1. Ca$_{3}$In$_{2}$As$_{4}$ (space group Pnnm, orthorhombic): G₀W₀@HSE06 with spin-orbit coupling signed inversion gap at the G0W0 level (negative when bands are inverted) 1.12 eV, G₀W₀ margin of the topological class 1.12 eV